Computed values

Ti3O5 [P2/c]
functional: r²SCAN+U and PBEsol+U
max. polar LO freq.: 835 cm-1

ZrSn2O6 [P-31m]
functional: r2SCAN
max. polar LO freq.: 712 cm-1

Tb2TiO5 [Pnma, no. 62]
functional: r2SCAN
max. polar LO freq.: 883 cm-1

cesium pentafluorotellurate(IV) [Pnma, no. 62]
functional: r2SCAN
max. polar LO freq.: 619 cm-1